Calculated properties

Crystal  Symmetry  Functional  Result
NbNi₇  P6̄m2  HSE06  volume of the conventional unit cell 89.66 Å³; number of formula units Z 1
Rh₂ZnGe  P4/mmm  PBEsol  volume of the conventional unit cell (Z = 1) 53.71 Å³
Na₂Al₂SiSb  P4mm  PBE  volume of the conventional unit cell (Z = 1) 142.9 Å³; volume per atom 23.82 Å³
Ba₃AsN  P6₃/mmc  HSE06  volume of the conventional unit cell 305.8 Å³; number of formula units Z 2